DFT results

Compound; Symmetry; Method; Volume [Å³/atom]
tetragonal Sc5PtAu4; P4/mmm; r²SCAN; 19